Calculated properties

We ran r2SCAN on Pd$_7$Li [Fm$\bar{3}$m] and found that its interband imaginary permittivity ε″ at 0.5 eV is 105, its interband imaginary permittivity ε″ at 0.75 eV is 58, its interband imaginary permittivity ε″ at 1 eV is 42, its interband imaginary permittivity ε″ at 1.25 eV is 34, its interband imaginary permittivity ε″ at 1.5 eV is 26 and its interband imaginary permittivity ε″ at 2 eV is 14. We ran r²SCAN+rVV10 on Ba6PtS5 [C2/m] and found that its volume per atom is 32 A^3/atom.